DFT results

Task: estimate the SOGGA result for CaRh2Ge2 (100) (P4/nmm, #129) (8.4 Å film).
Answer: E_vac − EF 4.00 eV

Q: What does r²SCAN give for GdRu2P2 (103) (I4/mmm, #139) (Ru termination above P)?
A: The E_vac − EF is 3.93 eV.

Q: What does r²SCAN give for the (11-20) surface of Fe5Co4Ge (R-3m)?
A: The E_vac − EF is 4.81 eV.

Q: What does r²SCAN give for ScRh4Si2 (001) (Pnma, #62) (another cut)?
A: The E_vac − EF is 4.30 eV.